Calculated properties

Compound  Symmetry  Functional  Remark  Result
SnCdO$_{2}$  P4mm  rev-vdW-DF2  -  cell volume 69.64 Å³; number of formula units Z 1
Cu2SeSO8  Amm2, no. 38  GGA-PBEsol  -  cell volume V 274.7 Å³; number of atoms in the cell 24
RuRe  R-3m  MACE-MPA-0 (machine-learned potential)  -  cell volume V (hexagonal axes, 6 atoms) 87.18 Å³
CoFe$_{2}$Si  P4/mmm  PET-OMat-S (machine-learned potential)  -  unit cell volume 44.73 Å³; number of atoms in the cell 4
CaLiTeI  R3m  PET-OMat-S+D3(BJ) (machine-learned potential)  -  cell volume V (hexagonal axes) 456.7 Å³; number of formula units Z 3; volume per atom 38.06 Å³
Sm$_{3}$LaN$_{4}$  Pm-3m  MACE-MPA-0 (machine-learned potential)  -  unit cell volume (Z = 1) 135.4 Å³; volume per atom 16.92 Å³
SnTi$_{2}$Ba$_{3}$O$_{9}$  Pmm2  rigid-ion Morse (force field)  doubtful  volume of the conventional unit cell 198.6 Å³; number of atoms in the cell 15
CoAl$_{2}$  P4/mmm  EAM (force field)  doubtful: the cell's symmetry or starting geometry may have kept it from a lower structure  volume of the unit cell 50.71 Å³; number of formula units Z 1
Mg2TiH6  I4/mmm  r²SCAN  -  cell volume (Z = 2) 166.3 Å³
GaIr$_{2}$Ba$_{3}$  P2$_{1}$/c  r²SCAN  -  cell volume 774.5 Å³; number of formula units Z 4
ZrSc$_{2}$SrO$_{6}$  P-3m1  r²SCAN  -  unit-cell volume 137.2 Å³; number of atoms in the cell 10
kyanite (Al$_{2}$SiO$_{5}$)  -  r²SCAN  -  conventional cell volume 293.4 Å³; number of atoms in the cell 32
HgCaLi  Imm2  GGA-PBEsol  -  cell volume 285.7 Å³; number of atoms in the cell 12; volume per atom 23.81 Å³
V6PN2  P-31c  LDA  -  volume of the unit cell 201.3 Å³; number of formula units Z 2
PtNb8Se20  C2/m  r2SCAN+rVV10  -  cell volume V (58 atoms) 1311 Å³
Ni$_{2}$CuIO$_{6}$  R3  CHGNet 0.3.0 (machine-learned potential)  -  unit-cell volume (hexagonal axes) 331.5 Å³; number of atoms in the cell 30
MoWTa$_{2}$N$_{4}$  Amm2  r²SCAN  -  volume of the conventional unit cell 167.2 Å³; number of formula units Z 2
In$_{3}$Zn$_{3}$Co$_{3}$Zr$_{2}$Hf  Imm2  r²SCAN  -  unit-cell volume 385.0 Å³; number of formula units Z 2
ScMgPdIn  F-43m  r²SCAN  -  unit cell volume (Z = 4) 306.1 Å³
Na3CoO3  P-1  r2SCAN+U  -  volume of the conventional unit cell 190.1 Å³; number of formula units Z 2
ZnO  F-43m  PBE+D3(BJ)  -  cell volume V (8 atoms) 96.39 Å³; volume per atom 12.05 Å³
GaAl3  Cmmm  PET-OMat-S (machine-learned potential)  -  cell volume V 134.9 Å³; number of formula units Z 2; volume per atom 16.86 Å³
Sn$_{6}$Ir$_{4}$Ca  I-42m  r²SCAN  -  volume of the unit cell 473.0 Å³; number of atoms in the cell 22
W2NiAl3  R-3m  HSE  -  cell volume V (hexagonal axes, 18 atoms) 244.1 Å³